Crystal, Functional, Remark, Result
ScIr2 deposited on 3C-SiC (100), r2SCAN with HSE06 band edges, this method failed its lab check, electron barrier 0.77 eV; hole barrier 1.45 eV
interface between amorphous Ta0.7La0.3O1.89N0.21 and 4H-SiC, r2SCAN with hybrid band edges, a learned potential made the glass; this method failed a lab check: barrier for electrons, electron barrier 0.0910 eV
NbS2/single-layer WSe2 junction, r2SCAN+rVV10 with HSE06 band edges, "this method failed a lab check: a barrier's change between two contacts, against spectra", electron barrier 1.906 eV; hole barrier -0.157 eV
marcasite-type NiSb2 (110)/cubic ZnGa2O4 (110) Schottky contact, r2SCAN+rVV10 with HSE06 band edges, this method failed a lab check: a barrier's change between two metals on one substrate, electron barrier 0.920 eV; hole barrier 3.50 eV